DFT results

| compound | space group | method | E_f [eV/atom] |
|---|---|---|---|
| monoclinic LiFeF₄ | C2/c | r2SCAN+U | -2.81 |
| tetragonal Sr₄CaZn | P4/mmm | HSE06 hybrid DFT | -0.03 |